formula; symmetry; case; functional; remark; result
ZrO2; Pca21; B on Zr's site; hybrid DFT (HSE06); -; "(+/2+) double donor level above the valence band 0.85 eV; (+/2+) double donor level below the conduction band 4.66 eV; (-/+) transition level above the valence band 1.29 eV; (-/+) transition level below the conduction band 4.22 eV"
Cu2CdSiSe3S; Cm; hydrogen interstitial defect (H_i); r²SCAN with HSE06 band edges; -; "(-/+) transition level above the valence band 0.94 eV; (-/+) transition level below the conduction band 0.73 eV"
Sb2AsS2; C2/m; chlorine on the sulfur site (Cl_S), Wyckoff site 4i, x = 0.2, y = 0, z = 0.74; hybrid DFT (HSE06); further charges may be stable; "(0/+) donor level above the valence band 0.64 eV; (0/+) donor level below the conduction band 0.00 eV"
2H-MoS2; P63/mmc; Cl on S's site next to Ti on Mo's site; DFT (r2SCAN); -; (-/0) acceptor level above the valence band 0.04 eV